formula  symmetry  method  unit cell volume (hexagonal axes, Z = 6) [Å³]  volume per atom [Å³]
rhombohedral Re3O4  R-3m, rhombohedral  MACE-MPA-0 (machine-learned potential)  438.5  10.44